| compound | symmetry | functional | remark | result |
|---|---|---|---|---|
| Sc₃N₂ | No. 166 | HISS | - | unit cell volume (hexagonal axes) 211.5 Å³; number of formula units Z 3; volume per atom 14.10 Å³ |
| Ca₆P₂NCl₃ | No. 12 | r2SCAN | - | unit cell volume (Z = 2) 561.6 Å³ |
| CeB₆ | No. 221 | B3LYP | - | unit cell volume 71.40 Å³; number of formula units Z 1 |
| Mo₂O₃ | No. 60 | r²SCAN+U | - | unit cell volume (20 atoms) 232.4 Å³ |
| CrAlH₆ | No. 148 | HSE06 | - | unit cell volume (hexagonal axes) 203.2 Å³; number of atoms in the cell 24 |
| Ag2WO4 | Fd-3m | SevenNet-l3i5 (machine-learned potential) | - | unit cell volume (56 atoms) 864.2 Å³ |
| Nb₂SiC | No. 123 | PET-OMAD-S (machine-learned potential) | - | unit cell volume (4 atoms) 55.35 Å³ |
| anti-ThCr2Si2-type Er₂BiO₂ | - | PBEsol | - | unit cell volume (10 atoms) 199.0 Å³ |
| Mo₃Se₂S₂Te₂ | No. 8 | rVV10 | - | unit cell volume 396.0 Å³; number of atoms in the cell 18 |
| Cs3Ca2F7 | I4/mmm | r2SCAN | - | unit cell volume 484.6 Å³; number of atoms in the cell 24; volume per atom 20.19 Å³ |
| Tl5Se3 | R-3m | r2SCAN | - | unit cell volume (hexagonal axes) 744.0 Å³; number of formula units Z 3 |
| SrVSbO₆ | No. 8 | MS2 | - | unit cell volume (18 atoms) 251.8 Å³ |
| Cd₃S₂Se | No. 8 | PBE+D3(BJ) | - | unit cell volume 640.7 Å³; number of formula units Z 4 |
| SrPtAl2Si | Fmm2 | r2SCAN | - | unit cell volume 392.4 Å³; number of atoms in the cell 20 |
| GdGaO₂ | No. 4 | r2SCAN | - | unit cell volume 1094 Å³; number of formula units Z 18 |
| CuAu₂VTe₄ | No. 111 | r²SCAN+rVV10 | - | unit cell volume 222.6 Å³; number of formula units Z 1 |
| akimotoite (MgSiO₃) | No. 148 | PBEsol | - | unit cell volume (hexagonal axes) 265.1 Å³; number of formula units Z 6; volume per atom 8.835 Å³ |
| Ca4NPTe | Cmcm | PET-OMAD-S (machine-learned potential) | - | unit cell volume 656.7 Å³; number of formula units Z 4; volume per atom 23.45 Å³ |
| CaInSn₄ | No. 71 | MACE-MPA-0 (machine-learned potential) | doubtful: it relaxed to a cell whose proportions differ from the given one's by over 8% | unit cell volume (12 atoms) 339.1 Å³; volume per atom 28.26 Å³ |
| W₂Mo₂GeSi₇ | No. 99 | LAK | - | unit cell volume (12 atoms) 165.0 Å³ |
| Pt₃Ag₂Cu₂ | No. 12 | PBEsol | - | unit cell volume (Z = 2) 202.7 Å³ |
| Co₂NiSi₆ | No. 164 | PBE | - | unit cell volume (9 atoms) 116.5 Å³ |
| ZrTiSe₄ | No. 4 | PBE | - | unit cell volume 272.6 Å³; number of formula units Z 2 |
| Ac₂CdO₂S₂ | No. 115 | r2SCAN | - | unit cell volume 156.0 Å³; number of formula units Z 1 |